MgIn$_{2}$Te$_{4}$ (space group Pmn2$_{1}$, No. 31); r²SCAN+rVV10; unit cell volume (14 atoms): 492.0 Å³
Cr$_{2}$RuS$_{5}$ (space group P$\bar{1}$, No. 2); r²SCAN+rVV10; unit cell volume (Z = 2): 269.9 Å³
CsPdMoF6 (space group Imma); r²SCAN+U; unit cell volume: 646.9 Å³; number of atoms in the cell: 36
MnCoNi$_{2}$ (space group F$\bar{4}$3m, No. 216); GGA-PBE; unit cell volume: 184.8 Å³; number of formula units Z: 4
HfTi2Bi (space group P21/m); GGA-PBEsol; unit cell volume: 159.8 Å³; number of atoms in the cell: 8
β-Sn (space group I4$_{1}$/amd, No. 141); MS-B86bl; unit cell volume (4 atoms): 109.2 Å³; volume per atom: 27.29 Å³
Cr(SO4)2Cl (space group C2/m); r²SCAN+U+rVV10; unit cell volume: 321.6 Å³; number of formula units Z: 2; volume per atom: 13.40 Å³
CsCrAs (space group P4/nmm, No. 129); r²SCAN+rVV10; unit cell volume (6 atoms): 169.3 Å³
BiNi$_{2}$F$_{9}$ (space group P321, No. 150); r²SCAN; unit cell volume: 153.6 Å³; number of atoms in the cell: 12
PtCoO$_{2}$ (space group R$\bar{3}$m, No. 166); r²SCAN+SOC; unit cell volume (hexagonal axes, Z = 3): 122.8 Å³; volume per atom: 10.23 Å³
cubic BN; AM05; unit cell volume (8 atoms): 47.35 Å³; volume per atom: 5.918 Å³
CoNi5Si3 (space group I-4m2); GGA-PBEsol; unit cell volume: 215.6 Å³; number of atoms in the cell: 18